DFT results

a dielectric-dependent hybrid + SOC run on junction between LaGaxSc1−xO3 (x = 0.5) and CaZrxSn1−xO3 (x = 0.25) (substrate: LaGa0.5Sc0.5O3(001)) (remark: this method failed a lab check: barrier for electrons) finished: conduction band step from LaGa0.5Sc0.5O3 to CaZr0.25Sn0.75O3 = -1.719 eV